Y2PdCuGa4 [Amm2] / DFT-r2SCAN / energy above hull (E_hull) 12 meV atom⁻¹ / cohesive energy per atom 4.16 eV/atom / DOS at the Fermi level 0.26 per eV per atom / unrenormalised electronic heat capacity coefficient 4.96 mJ/(mol K²) / mass density 7.26 g cm⁻³
BaCu2Sn2 [P4/nmm] / DFT-r2SCAN / energy above hull (E_hull) 65 meV atom⁻¹ / cohesive energy per atom 3.62 eV/atom / DOS at the Fermi level 0.44 per eV per atom / unrenormalised electronic heat capacity coefficient 5.15 mJ/(mol K²) / mass density 7.09 g cm⁻³ / heat of formation with spin-orbit effects included -0.352 eV/atom